Simulation summary

Ba2V2OSe2F2 (I4/mmm) | r2SCAN | C11: 163 GPa | C12: 40.2 GPa | C13: 46.5 GPa | C33: 82.0 GPa | C44: 46.8 GPa | C66: 42.3 GPa